DFT results

Calculations on orthorhombic TiBH (No. 63) with r2SCAN yield a cell volume V of 94.56 Å³ and a number of atoms in the cell of 12.

Calculations on AlBN2 (P3m1) with PET-OMat-S (machine-learned potential) yield a cell volume V (4 atoms) of 33.44 Å³.

With vdW-DF-cx, we obtain for FePdNi4 (F-43m) a cell volume V (24 atoms) of 278.3 Å³.

With r2SCAN, we obtain for BaS3 (Aea2) a cell volume V (Z = 4) of 456.5 Å³ and a volume per atom of 28.53 Å³.

Calculations on Pb3SnO (Pm-3m) with rMS-RPBEl yield a cell volume V (Z = 1) of 128.8 Å³.

With r2SCAN, we obtain for tetragonal SrZn2 (No. 139) a cell volume V of 295.6 Å³ and a number of formula units Z of 4.

Calculations on UNi2Ge2 (I4/mmm) with mBEEF yield a cell volume V of 155.8 Å³ and a number of formula units Z of 2.

With PET-OMAD-S (machine-learned potential), we obtain for orthorhombic Cu2GeSe2Te (No. 44) a cell volume V (12 atoms) of 272.2 Å³ and a volume per atom of 22.68 Å³.

With PBEsol, we obtain for CsHF (C2/m) a cell volume V of 271.5 Å³ and a number of atoms in the cell of 12.

Calculations on trigonal Rh5Ni (No. 164) with HSE06 yield a cell volume V of 79.95 Å³ and a number of formula units Z of 1.

Calculations on tetragonal MgPtIn4 (No. 140) with r2SCAN yield a cell volume V of 530.4 Å³ and a number of atoms in the cell of 24.

With r2SCAN-L, we obtain for cubic CuAuSn (No. 216) a cell volume V (Z = 4) of 234.2 Å³.

With PBE, we obtain for tetragonal AgCuAl (No. 107) a cell volume V of 88.81 Å³ and a number of atoms in the cell of 6.

With PBEsol, we obtain for AlB5N3P3 (Cm) a cell volume V of 224.2 Å³ and a number of atoms in the cell of 24.

Calculations on orthorhombic Y2Ni2Si (No. 71) with r2SCAN yield a cell volume V of 177.7 Å³ and a number of atoms in the cell of 10.

Calculations on V6WGe (Pm-3) with HSE12 yield a cell volume V of 107.7 Å³ and a number of atoms in the cell of 8.